Q: What does PBEsol, harmonic give for CsYZnSe3 (Cmcm) (element: Cs)?
A: The root-mean-square displacement of Cs along one axis at 298 K by PBEsol is 0.165 Å.